Computed values

stoichiometric Ni3Sb / r2SCAN / reaction volume change ΔV/V_0 (elements → compound) -20.6 % / formation energy -38.88 kJ/mol / signed distance to the convex hull of competing phases (negative if stable) 10.4 kJ/mol / E-modulus 160 GPa / inverse volume compressibility 188 GPa / modulus of rigidity (G) 59 GPa
Cu9In4 with 7/36 substitution of Cu atoms by Pt and 6/16 substitution of In atoms by Zn / r2SCAN (remark: it fails the test of stability) / reaction volume change ΔV/V_0 (elements → compound) -6.13 % / formation energy -0.1705 eV/atom / signed distance to the convex hull of competing phases (negative if stable) 0.0721 eV/atom
Au7In3 with 2 of 18 In atoms replaced by Pb / r2SCAN (remark: it fails the test of stability) / reaction volume change ΔV/V_0 (elements → compound) -4.03 % / formation energy -0.1495 eV/atom / signed distance to the convex hull of competing phases (negative if stable) 0.0077 eV/atom
Ni3In with Au on 7 of 18 Ni sites / r2SCAN / reaction volume change ΔV/V_0 (elements → compound) -10.8 % / formation energy -0.0774 eV/atom / signed distance to the convex hull of competing phases (negative if stable) 0.052 eV/atom
Cu11Sb3 with Ag on 1 of 22 Cu sites and Pb on 1 of 6 Sb sites / r2SCAN / reaction volume change ΔV/V_0 (elements → compound) -9.56 % / formation energy 0.104 eV/atom / signed distance to the convex hull of competing phases (negative if stable) 0.10 eV/atom
Ag5Zn8 with Cu on 2 of 10 Ag sites / r2SCAN / reaction volume change ΔV/V_0 (elements → compound) -1.39 % / formation energy -0.0514 eV/atom / signed distance to the convex hull of competing phases (negative if stable) 0.0020 eV/atom
AuSn with Fe on 3 of 10 Au sites and Al on 3 of 10 Sn sites / r2SCAN (remark: it fails the test of stability) / reaction volume change ΔV/V_0 (elements → compound) 1.41 % / formation energy -0.1243 eV/atom / signed distance to the convex hull of competing phases (negative if stable) 0.1001 eV/atom
Au5Sn with 2/20 substitution of Au atoms by Zn and 1/4 substitution of Sn atoms by Al / r2SCAN (remark: it fails the test of stability) / reaction volume change ΔV/V_0 (elements → compound) 0.0957 % / formation energy -0.0985 eV/atom / signed distance to the convex hull of competing phases (negative if stable) 0.045 eV/atom
Au5Sn with 2/20 substitution of Au atoms by Cu and 1/4 substitution of Sn atoms by Al / r2SCAN / reaction volume change ΔV/V_0 (elements → compound) -2.90 % / formation energy -0.0610 eV/atom / signed distance to the convex hull of competing phases (negative if stable) 0.040 eV/atom
stoichiometric Cu9In4 / r2SCAN / reaction volume change ΔV/V_0 (elements → compound) -9.65 % / formation energy -28.5 kJ/mol / signed distance to the convex hull of competing phases (negative if stable) 18 kJ/mol
PdSn with Sb on 1 of 12 Sn sites / r2SCAN / reaction volume change ΔV/V_0 (elements → compound) -8.78 % / formation energy -0.5596 eV/atom / signed distance to the convex hull of competing phases (negative if stable) 0.0038 eV/atom
Au5Sn / r2SCAN / reaction volume change ΔV/V_0 (elements → compound) -4.27 % / formation energy -16.14 kJ/mol / signed distance to the convex hull of competing phases (negative if stable) 21.0 kJ/mol / E-modulus 48.6 GPa / inverse volume compressibility 130 GPa / modulus of rigidity (G) 17 GPa
Cu3Sn with 6/30 substitution of Cu atoms by Fe and 2/10 substitution of Sn atoms by Sb / r2SCAN / reaction volume change ΔV/V_0 (elements → compound) -10.2 % / formation energy 0.0342 eV/atom / signed distance to the convex hull of competing phases (negative if stable) 0.055 eV/atom
Ag9In4 with Pt on 7 of 36 Ag sites / r2SCAN (remark: it fails the test of stability) / reaction volume change ΔV/V_0 (elements → compound) -6.35 % / formation energy -0.172 eV/atom / signed distance to the convex hull of competing phases (negative if stable) 0.080 eV/atom
NiAl with 1 of 10 Ni atoms replaced by Cu / r2SCAN / reaction volume change ΔV/V_0 (elements → compound) -10.73 % / formation energy -0.6377 eV/atom / signed distance to the convex hull of competing phases (negative if stable) 0.0021 eV/atom
AuSn with 5 of 10 Au atoms replaced by Pt / r2SCAN / reaction volume change ΔV/V_0 (elements → compound) -2.27 % / formation energy -0.420 eV/atom / signed distance to the convex hull of competing phases (negative if stable) 0.011 eV/atom
AgIn with 2/10 substitution of Ag atoms by Au and 5/10 substitution of In atoms by Bi / r2SCAN (remark: it fails the test of stability) / reaction volume change ΔV/V_0 (elements → compound) -2.66 % / formation energy 0.0489 eV/atom / signed distance to the convex hull of competing phases (negative if stable) 0.16 eV/atom
Ag5Zn8 with 1 of 16 Zn atoms replaced by Al / r2SCAN / reaction volume change ΔV/V_0 (elements → compound) -0.976 % / formation energy -0.0344 eV/atom / signed distance to the convex hull of competing phases (negative if stable) 0.000057 eV/atom
Pd3Sn with 6/15 substitution of Pd atoms by Ag and 1/5 substitution of Sn atoms by Pb / r2SCAN (remark: it fails the test of stability) / reaction volume change ΔV/V_0 (elements → compound) -8.85 % / formation energy -0.2957 eV/atom / signed distance to the convex hull of competing phases (negative if stable) 0.0787 eV/atom
Ag9In4 with Sn on 3 of 16 In sites / r2SCAN / reaction volume change ΔV/V_0 (elements → compound) -5.78 % / formation energy -0.0380 eV/atom / signed distance to the convex hull of competing phases (negative if stable) 0.0098 eV/atom
Ni3Sn4 with In on 4 of 12 Sn sites / r2SCAN / reaction volume change ΔV/V_0 (elements → compound) -11.4 % / formation energy -0.227 eV/atom / signed distance to the convex hull of competing phases (negative if stable) 0.015 eV/atom
CuBi with 6 of 12 Bi atoms replaced by Sb / r2SCAN / reaction volume change ΔV/V_0 (elements → compound) -3.88 % / formation energy 0.0544 eV/atom / signed distance to the convex hull of competing phases (negative if stable) 0.055 eV/atom
Cu2Al3 with 4 of 8 Cu atoms replaced by Fe / r2SCAN / reaction volume change ΔV/V_0 (elements → compound) 1.10 % / formation energy -0.2081 eV/atom / signed distance to the convex hull of competing phases (negative if stable) -0.0037 eV/atom
stoichiometric CoGa / r2SCAN / reaction volume change ΔV/V_0 (elements → compound) -22.3 % / formation energy -35.4 kJ/mol / signed distance to the convex hull of competing phases (negative if stable) -10.4 kJ/mol